{"formula": "fergusonite yttrium niobate", "sg": "No. 15", "case": "-2.25% biaxial strain in the (010) plane", "xc": "PBEsol", "elastic strain energy [meV per atom]": 14.18, "average in-plane stress (tensile positive) [GPa]": -8.414}
{"formula": "ZnMg4O5", "sg": "No. 166", "case": "+0.8% biaxial strain in the (0001) plane", "xc": "rigid-ion Morse (force field)", "elastic strain energy [meV per atom]": 1.305, "average in-plane stress (tensile positive) [GPa]": 2.735}